First-principles data

compound & symmetry & theory & constant-pressure heat capacity at 300 K [J/(mol K)] & gravimetric heat capacity (T = 300 K) [kJ/(kg K)] & electronic heat capacity [J/(mol K)] & measured \\
\hline
Ru & P63/mmc & r²SCAN & 24.7 & 0.245 & 0.7 & Ru (hcp, P63/mmc): heat capacity = 24.06 J/(mol K) (298 K) \\